Simulation summary

compound & space group & system & functional & result \\
\hline
In2Ca3P4 & Pnnm & (010) face, terminated by Ca over P, from the bulk band edges & r²SCAN & surface electron affinity (EA) 2.05 eV \\
hexagonal MoN(10-10) deposited on cubic Fe(100) & - & - & r²SCAN+rVV10 & work of separation W_sep 3.96 J/m^2; shortest nearest-neighbor distance across the interface 1.81 Å \\